| formula | space group | method | conventional cell volume (hexagonal axes, Z = 3) [Å³] |
|---|---|---|---|
| Sn6H12N3OP | R3m, rhombohedral | r²SCAN+rVV10 | 1122 |